Computed values

| crystal | space group | functional | result |
|---|---|---|---|
| YbAuIn | P-62m | DFT (PBE) | volume of the conventional unit cell 214.2 Å³; number of formula units Z 3 |
| CdF6Pb2 | Immm | DFT (r2SCAN) | volume of the unit cell 284.0 Å³; number of formula units Z 2 |
| K2PbSe2 | P-3m1 | DFT (r2SCAN) | volume of the conventional unit cell (5 atoms) 165.8 Å³ |
| AuRhS2 | R-3m | optB88-vdW | cell volume (hexagonal axes, 12 atoms) 233.6 Å³ |
| La3LuSe6 | Pnnm | r2SCAN0 | cell volume (40 atoms) 1093 Å³; volume per atom 27.33 Å³ |
| AsLa4Te3 | P63/mmc | DFT (r2SCAN) | conventional cell volume (Z = 2) 531.7 Å³; volume per atom 33.23 Å³ |
| Ag2Cl8TcTl | P-1 | r2SCAN+rVV10 | unit cell volume 289.4 Å³; number of atoms in the cell 12 |
| Cr2Mo3N2Pd2W | Fmmm | DFT (PBEsol) | unit cell volume 503.6 Å³; number of formula units Z 4 |
| AlIrTiW | F-43m | OFR2 | conventional cell volume (16 atoms) 238.4 Å³ |
| CaCuFTe | P4/nmm | DFT (r2SCAN) | cell volume 150.5 Å³; number of atoms in the cell 8; volume per atom 18.82 Å³ |
| Au3Mg2Zn | R-3m | MACE-MPA-0 (machine-learned potential) | conventional cell volume (hexagonal axes, 18 atoms) 337.4 Å³ |
| Cd2OZr4 | P-1 | HSE12s | volume of the unit cell (7 atoms) 136.0 Å³ |
| AgHfSi2 | P4/nmm | PET-OMat-S (machine-learned potential) | unit cell volume 134.7 Å³; number of formula units Z 2 |
| AgCo2Zr2 | Immm | DFT (r2SCAN) | cell volume 165.5 Å³; number of atoms in the cell 10 |
| Co16Ni17Sc15 | F-43m | DFT (r2SCAN) | cell volume V 2580 Å³; number of atoms in the cell 192 |
| B2CoW2 | Immm | DFT (r2SCAN) | cell volume V 101.9 Å³; number of formula units Z 2 |